{"formula": "Hf6Ru5Rh", "sg": "Immm, orthorhombic", "xc": "r²SCAN", "formation energy [eV/atom]": -0.86}
{"formula": "Ac4Ir6O19", "sg": "I23, cubic", "xc": "r²SCAN", "formation energy [eV/atom]": -1.93}
{"formula": "Sn3GeS4", "sg": "Pm", "xc": "LDA", "formation energy [eV/atom]": -0.47}
{"formula": "Rb2PtF6", "sg": "P-3m1, trigonal", "xc": "PET-MAD-S 1.6 (machine-learned potential)", "formation energy [eV/atom]": -2.42}
{"formula": "Lu15ScO16Se8", "sg": "Cm", "xc": "r²SCANh", "formation energy [eV/atom]": -3.38}
{"formula": "TiTaGaC", "sg": "P-6m2", "xc": "r²SCAN", "formation energy [eV/atom]": -0.76}
{"formula": "Ca11PbO12", "sg": "P-3m1, trigonal", "xc": "HSE", "formation energy [eV/atom]": -2.80}
{"formula": "ZnSbSe", "sg": "Pmn21, orthorhombic", "xc": "GGA-PBEsol", "formation energy [eV/atom]": -0.14}
{"formula": "Cs2NaBiCl6", "sg": "Fm-3m", "xc": "r²SCAN+rVV10", "formation energy [eV/atom]": -1.94}
{"formula": "SrYAgSe3", "sg": "C2/m, monoclinic", "xc": "r²SCAN+rVV10", "formation energy [eV/atom]": -1.75}
{"formula": "TaW3", "sg": "Immm", "xc": "r²SCAN", "formation energy [eV/atom]": -0.09}
{"formula": "BaCaZr8(PO4)12", "sg": "P-1, triclinic", "xc": "r²SCAN+rVV10", "formation energy [eV/atom]": -3.05}
{"formula": "YScO3", "sg": "P63/mmc, hexagonal", "xc": "HSE", "remark": "doubtful: it includes the strain energy of another functional's geometry", "formation energy [eV/atom]": -3.76}
{"formula": "BiIn3S6", "sg": "P21/m, monoclinic", "xc": "r²SCAN+SOC", "remark": "doubtful: it includes the strain energy of another functional's geometry", "formation energy [eV/atom]": -0.64}
{"formula": "Cs2GeClBr3", "sg": "Immm", "xc": "vdW-DF-C09", "remark": "doubtful: it includes the strain energy of another functional's geometry", "formation energy [eV/atom]": -1.81}
{"formula": "YPd2Si2", "sg": "I4/mmm, tetragonal", "xc": "MS-PBEl", "remark": "doubtful: it includes the strain energy of another functional's geometry", "formation energy [eV/atom]": -0.97}